Computed values

crystal, space group, theory, lowest Γ-point phonon frequency excluding acoustic modes (imaginary reported as negative) [cm⁻¹]
RbYTe2, "R3m, #160", PET-OMat-S (machine-learned potential), 57.63
In3Al2N2P3, "R3m, #160", PET-OMAD-S (machine-learned potential), 35.70